Calculated properties

With r²SCAN, we obtain for HoZn3 in Pnma a C_abs/V of a small sphere in water (400–700 nm) of 14 μm²/μm³ and a C_abs/V of a small sphere in water (700–1350 nm) of 4.8 μm²/μm³.
Calculations on monoclinic Ca3Pt4In7 in C2/m, no. 12 with r²SCAN yield a C_abs/V of a small sphere in water (400–700 nm) of 23 μm²/μm³ and a C_abs/V of a small sphere in water (700–1350 nm) of 3.9 μm²/μm³.
Calculations on tetragonal Y5Mg4Al4 in I4/m, no. 87 with r²SCAN yield a C_abs/V of a small sphere in water (400–700 nm) of 20 μm²/μm³ and a C_abs/V of a small sphere in water (700–1350 nm) of 5.7 μm²/μm³.
With r²SCAN, we obtain for Fe2Co4AlSi in R-3m a C_abs/V of a small sphere in water (400–700 nm) of 12 μm²/μm³ and a C_abs/V of a small sphere in water (700–1350 nm) of 7.8 μm²/μm³.
Calculations on orthorhombic Pd3Au2B in Immm, no. 71 with r²SCAN yield a C_abs/V of a small sphere in water (400–700 nm) of 22 μm²/μm³ and a C_abs/V of a small sphere in water (700–1350 nm) of 5.7 μm²/μm³.
Calculations on trigonal Sr6Pd2Zn in P-31m, no. 162 with r²SCAN yield a C_abs/V of a small sphere in water (400–700 nm) of 55 μm²/μm³ and a C_abs/V of a small sphere in water (700–1350 nm) of 7.1 μm²/μm³.
Calculations on tetragonal Ba2Au4Sn3Bi in P-4m2, no. 115 with r²SCAN yield a C_abs/V of a small sphere in water (400–700 nm) of 21 μm²/μm³ and a C_abs/V of a small sphere in water (700–1350 nm) of 6.7 μm²/μm³.
With r²SCAN, we obtain for tetragonal YIn2Al in P4/mmm, no. 123 a C_abs/V of a small sphere in water (400–700 nm) of 11 μm²/μm³ and a C_abs/V of a small sphere in water (700–1350 nm) of 4.0 μm²/μm³.
Calculations on hexagonal CeCu2Zn3 in P6/mmm, no. 191 with r²SCAN yield a C_abs/V of a small sphere in water (400–700 nm) of 25 μm²/μm³ and a C_abs/V of a small sphere in water (700–1350 nm) of 4.5 μm²/μm³.
With r²SCAN, we obtain for cubic ZrNiPdGa in F-43m, no. 216 a C_abs/V of a small sphere in water (400–700 nm) of 14 μm²/μm³ and a C_abs/V of a small sphere in water (700–1350 nm) of 8.5 μm²/μm³.
With r²SCAN, we obtain for CaNi2P4 in Fddd a C_abs/V of a small sphere in water (400–700 nm) of 14 μm²/μm³ and a C_abs/V of a small sphere in water (700–1350 nm) of 7.8 μm²/μm³.
With r²SCAN, we obtain for monoclinic Pd2Pt8Ga in C2/m, no. 12 a C_abs/V of a small sphere in water (400–700 nm) of 13 μm²/μm³ and a C_abs/V of a small sphere in water (700–1350 nm) of 2.5 μm²/μm³.
Calculations on orthorhombic La3PS2 in Immm, no. 71 with r2SCAN+rVV10 yield a C_abs/V of a small sphere in water (400–700 nm) of 12 μm²/μm³ and a C_abs/V of a small sphere in water (700–1350 nm) of 32 μm²/μm³.
With r²SCAN, we obtain for tetragonal Ti2AgAu in P4mm, no. 99 a C_abs/V of a small sphere in water (400–700 nm) of 14 μm²/μm³ and a C_abs/V of a small sphere in water (700–1350 nm) of 3.7 μm²/μm³.
Calculations on hexagonal SrPtBi in P-6m2, no. 187 with r2SCAN+rVV10 yield a C_abs/V of a small sphere in water (400–700 nm) of 15 μm²/μm³ and a C_abs/V of a small sphere in water (700–1350 nm) of 11 μm²/μm³.
With r²SCAN, we obtain for orthorhombic HfIrPtCu in Pmmm, no. 47 a C_abs/V of a small sphere in water (400–700 nm) of 7.7 μm²/μm³ and a C_abs/V of a small sphere in water (700–1350 nm) of 2.1 μm²/μm³.